| Compound | Symmetry | Functional | Volume of the conventional unit cell (Z = 3) [Å³] | Volume per atom [Å³] |
|---|---|---|---|---|
| TiWC2 | P31m | r²SCAN | 135.0 | 11.25 |